Calculated properties

Crystal  Symmetry  Theory  Result
CsRh<sub>3</sub>PbS<sub>2</sub> (cesium rhodium lead sulfide)  R-3m, No. 166  PBEsol  volume of the unit cell (hexagonal axes, Z = 3) 542.4 Å³
RbCsBr<sub>5</sub>Cl  R3m, No. 160  r²SCAN+rVV10  volume of the unit cell (hexagonal axes) 807.4 Å³; number of formula units Z 3